DFT results

[r2SCAN+rVV10] MoVTe4 (space group Cm): magnetic moment = 0.00 μB/formula unit
[r2SCAN+rVV10] Rb2SrSb4O12 (space group R-3): magnetic moment = 0.00 μB/formula unit